Pb₈Au₂Pd₆CoZr₈ (space group P-42m); DFT (PBEsol) (remark: the magnetic order is undecided); net magnetization 0.03 Bohr magnetons per atom
Sc6Ni2Si (space group Immm); DFT (r2SCAN); net magnetization 0.00 Bohr magnetons per atom
manganese metasilicate (MnSiO₃) (space group C2/c); r²SCAN+U; net magnetization 0.00 Bohr magnetons per atom
Cu₂AgK₂Cl₆ (space group C2/m); r²SCAN+rVV10; net magnetization 0.00 Bohr magnetons per atom
Al₂Ir₂Co₂MnTi (space group P-4m2); DFT (r2SCAN); net magnetization 0.63 Bohr magnetons per atom
VCoTe₄ (space group P2/m); r²SCAN+rVV10; net magnetization 0.00 Bohr magnetons per atom
HgDy (space group Pm-3m); DFT (r2SCAN); net magnetization 2.36 Bohr magnetons per atom
PuScCdO₆ (space group P-31c); DFT (r2SCAN); net magnetization 0.11 Bohr magnetons per atom
VRb₂Cl₃F (space group Immm); r²SCAN+U+rVV10; net magnetization 0.00 Bohr magnetons per atom
VPd2 (space group Immm); DFT (r2SCAN); net magnetization 0.00 Bohr magnetons per atom
chromium tetraphosphide (CrP₄) (space group Immm); DFT (r2SCAN) (remark: doubtful: it relaxed to a cell whose proportions differ from the given one's by over 8%); net magnetization 0.42 Bohr magnetons per atom
Ni₂LiNaO₄ (space group P-1); DFT (r2SCAN); net magnetization 0.25 Bohr magnetons per atom
A15 SnMo₃ (space group Pm-3n); DFT (PBEsol); net magnetization 0.00 Bohr magnetons per atom
Bi₂AuNi (space group P-3m1); DFT (LDA); net magnetization 0.00 Bohr magnetons per atom
Ag2MnAlS4 (space group I-4); DFT (r2SCAN); net magnetization 0.50 Bohr magnetons per atom
IrMg₂Na₃O₆ (space group C2/m); DFT (r2SCAN); net magnetization 0.00 Bohr magnetons per atom
In₂Ag₃ (space group P-3m1); DFT (r2SCAN); net magnetization 0.00 Bohr magnetons per atom
AlFe₈Ta₂Ti (space group P3m1); DFT (r2SCAN); net magnetization 1.26 Bohr magnetons per atom
NiNb₂Si₂ (space group Immm); DFT (r2SCAN); net magnetization 0.00 Bohr magnetons per atom
Ru₂FeCuO₆ (space group C2/m); r²SCAN+U; net magnetization 0.00 Bohr magnetons per atom
ZnPt₂Fe (space group Pmmm), spins parallel; hybrid DFT (HSE06); net magnetization 0.98 Bohr magnetons per atom
Np₂BrCl₈ (space group C2/m); r²SCAN+rVV10; net magnetization 0.45 Bohr magnetons per atom
AlScNiO₄ (space group Imma); r²SCAN+U; net magnetization 0.00 Bohr magnetons per atom
Nb₂Cu₃O₈ (space group P-1); DFT (r2SCAN); net magnetization 0.00 Bohr magnetons per atom
RhCo (space group P4mm), (110) surface, 7.4 Å film; DFT (PBEsol); net magnetization 1.11 Bohr magnetons per atom
InCoLa₃S₇ (space group P6₃), spins alternating (0001) planes; DFT (r2SCAN); net magnetization 0.08 Bohr magnetons per atom
VTaO₄ (space group I4₁md); DFT (r2SCAN); net magnetization 0.33 Bohr magnetons per atom
VSrSiO₅ (space group C2/c); r²SCAN+U; net magnetization 0.00 Bohr magnetons per atom
Zn2NiTa2O8 (space group C2/c); r²SCAN+U; net magnetization 0.15 Bohr magnetons per atom
CdCo₃Ca₂ (space group R-3m), spins parallel; WC; net magnetization 0.56 Bohr magnetons per atom
Pr₅GeSi₂ (space group I4/mcm); DFT (PBEsol) (remark: 4f moments left out); net magnetization 0.00 Bohr magnetons per atom
CaAg2Se2 (space group P-3m1); rev-vdW-DF2; net magnetization 0.00 Bohr magnetons per atom